DFT results

tetragonal potassium chloride KCl2 (space group No. 139), on the lattice of RbCl2 | DD-RSH-CAM | calculated minimum vertical band gap 7.182 eV
ZrMoSi2C4 (space group P3m1) | MACE-MPA-0 (machine-learned potential) (remark: doubtful: it relaxed to a cell whose proportions differ from the given one's by over 8%) | bulk modulus B_0 176 GPa